First-principles data

formula & space group & case & functional & result \\
\hline
SrPt$_2$Zn$_4$ intermetallic & P4$_2$/mnm, no. 136 & - & SevenNet-l3i5 (machine-learned potential) & minimum optical phonon frequency ω$_{min}$ at the Γ point (imaginary modes negative) 33.10 cm-1 \\
Al2NP & Pmc21 & - & r2SCAN & minimum optical phonon frequency ω$_{min}$ at the Γ point (imaginary modes negative) 148.5 cm-1; average κ$_L$ at 300 K 62.49 W/(m·K); average lattice thermal conductivity of the isotopically pure crystal at 300 K 62.51 W/(m·K) \\
RhNi$_2$Al$_3$ intermetallic & P-3m1, no. 164 & - & SevenNet-l3i5 (machine-learned potential) & minimum optical phonon frequency ω$_{min}$ at the Γ point (imaginary modes negative) 106.2 cm-1 \\
CrB & Pnma & - & HSE06 & minimum optical phonon frequency ω$_{min}$ at the Γ point (imaginary modes negative) 150.5 cm-1 \\
CrB-type WB & - & +0.5% strain applied along the [001] axis & PBEsol & minimum optical phonon frequency ω$_{min}$ at the Γ point (imaginary modes negative) 156.6 cm-1 \\
indium tin sulfide (In$_2$SnS) & I-42d, no. 122 & +2.25% axial strain along [110] at fixed cross-section & PBEsol & minimum optical phonon frequency ω$_{min}$ at the Γ point (imaginary modes negative) 38.86 cm-1 \\
magnesium beryllium cadmium sulfide (Mg$_2$BeCdS$_4$) & R3m, no. 160 & - & r2SCAN & minimum optical phonon frequency ω$_{min}$ at the Γ point (imaginary modes negative) 24.55 cm-1 \\
magnesium telluride (MgTe) & R-3m, no. 166 & +2% axial strain along [11-20] at fixed cross-section & vdW-DF & minimum optical phonon frequency ω$_{min}$ at the Γ point (imaginary modes negative) 55.19 cm-1 \\
Hg$_2$Cd$_2$Mg$_2$TeS$_5$ & C2, no. 5 & -3% strain applied along the [010] axis & PBEsol & minimum optical phonon frequency ω$_{min}$ at the Γ point (imaginary modes negative) 20.81 cm-1 \\
KPS2 & P-3m1 & - & LDA & minimum optical phonon frequency ω$_{min}$ at the Γ point (imaginary modes negative) -84.49 cm-1 \\
CdLaPt$_2$Al$_2$ intermetallic & P-3m1, no. 164 & - & HSE06 & minimum optical phonon frequency ω$_{min}$ at the Γ point (imaginary modes negative) 75.68 cm-1 \\
Na7TaO6 & R3 & - & PBEsol & minimum optical phonon frequency ω$_{min}$ at the Γ point (imaginary modes negative) 71.17 cm-1; ⟨ε$_∞$⟩ 3.333; n$_{avg}$ (long-wavelength limit, mean over directions) 1.826; birefringence n$_∥$ − n$_⊥$ relative to the optic axis -0.023 \\
MoNi$_3$ intermetallic & P6$_3$/mmc, no. 194 & - & EAM (force field) & minimum optical phonon frequency ω$_{min}$ at the Γ point (imaginary modes negative) -91.01 cm-1 \\
YZnSbO & P4/nmm & - & PBEsol & minimum optical phonon frequency ω$_{min}$ at the Γ point (imaginary modes negative) 59.76 cm-1 \\
Ga$_4$NP$_2$As & I-42m, no. 121 & [110]–[001] shear strain: +3.6% & PBEsol & minimum optical phonon frequency ω$_{min}$ at the Γ point (imaginary modes negative) 97.73 cm-1 \\
Ga$_2$AgCuSe$_2$Te$_2$ & P1, no. 1 & constrained to the CuAgAl$_2$Se$_2$Te$_2$ lattice & r2SCAN & minimum optical phonon frequency ω$_{min}$ at the Γ point (imaginary modes negative) 43.20 cm-1 \\
SnSeTe & P-3m1, no. 164 & constrained to the PtSeTe lattice & optB88-vdW & minimum optical phonon frequency ω$_{min}$ at the Γ point (imaginary modes negative) 64.61 cm-1 \\
scandium indium aluminum nitride (Sc$_2$In$_2$AlN$_5$) & R3m, no. 160 & - & MACE-MPA-0 (machine-learned potential) & minimum optical phonon frequency ω$_{min}$ at the Γ point (imaginary modes negative) 74.05 cm-1 \\
Cd$_3$Se$_2$Te & P3m1, no. 156 & under biaxial strain of -1.5% in the (0001) plane & bond-order (force field) & minimum optical phonon frequency ω$_{min}$ at the Γ point (imaginary modes negative) 25.25 cm-1 \\
CaYIr$_4$ intermetallic & F-43m, no. 216 & - & PBEsol & minimum optical phonon frequency ω$_{min}$ at the Γ point (imaginary modes negative) 72.89 cm-1 \\
hexagonal GaInO$_3$ & P6$_3$/mmc, no. 194 & [0001]–[11-20] shear strain: +2.25% & r2SCAN & minimum optical phonon frequency ω$_{min}$ at the Γ point (imaginary modes negative) 86.50 cm-1; ⟨ε$_∞$⟩ 4.096; n$_{avg}$ (long-wavelength limit, mean over directions) 2.024 \\
Al$_3$Ga$_3$TeSe$_2$S$_3$ & P31m, no. 157 & under biaxial strain of +1% in the (0001) plane & r2SCAN+D3(BJ) & minimum optical phonon frequency ω$_{min}$ at the Γ point (imaginary modes negative) 68.98 cm-1 \\
HgAg$_2$SiSe$_3$Te & Cm, no. 8 & under biaxial strain of +0.75% in the (001) plane & PET-OMat-S (machine-learned potential) & minimum optical phonon frequency ω$_{min}$ at the Γ point (imaginary modes negative) 20.90 cm-1 \\
ZnZrO3 & Pnma & - & PBEsol & minimum optical phonon frequency ω$_{min}$ at the Γ point (imaginary modes negative) -52.01 cm-1; ⟨ε$_∞$⟩ 5.354; n$_{avg}$ (long-wavelength limit, mean over directions) 2.314 \\